First-principles data

TiTa3Fe4 [P4/mmm] by r²SCAN → Ti magnetic moment -0.67 Bohr magnetons
CsLiPuCl₅ [No. 15] by r2SCAN+rVV10 → Pu magnetic moment 4.71 Bohr magnetons
ThCr2Si2-type KNi2Se2 [I4/mmm] by r²SCAN → Ni magnetic moment 0.97 Bohr magnetons, Se magnetic moment 0.15 Bohr magnetons
Am(BH₄)₂ [No. 43] by r²SCAN → Am magnetic moment 6.14 Bohr magnetons
europium borohydride [No. 43] by r²SCAN → Eu magnetic moment 6.72 Bohr magnetons
Ti₄Mn₂N [No. 227] by r²SCAN → Mn magnetic moment 2.80 Bohr magnetons, N magnetic moment 0.09 Bohr magnetons
MnPd15Sb4 [P4/mmm] by r²SCAN → Mn magnetic moment 4.28 Bohr magnetons
Mg₂FeRh₅Si₂ [No. 127] by r²SCAN → Fe magnetic moment 3.47 Bohr magnetons
Fe5Zn4 [I4/mmm] by r²SCAN → Zn magnetic moment -0.06 Bohr magnetons
Mn2FeAl3 [P4/mmm] by r²SCAN → Mn magnetic moment 2.83 Bohr magnetons, Fe magnetic moment -2.61 Bohr magnetons
Hf₄AlBi₂ [No. 140] by r²SCAN → Hf magnetic moment 0.25 Bohr magnetons
MgInTiCl₆ [No. 9] by r2SCAN+U+rVV10 → Ti magnetic moment 0.84 Bohr magnetons
BaLa₂Mg [No. 99] by r²SCAN → Mg magnetic moment -0.06 Bohr magnetons
HfTiRuIr [No. 216] by r²SCAN → Hf magnetic moment -0.03 Bohr magnetons, Ru magnetic moment 0.39 Bohr magnetons, Ir magnetic moment 0.21 Bohr magnetons
Ti2NbCo3 [Imma] by r²SCAN → Nb magnetic moment 0.27 Bohr magnetons
NaNpH₂Cl₈ [No. 2] by r2SCAN+rVV10 → Np magnetic moment 2.14 Bohr magnetons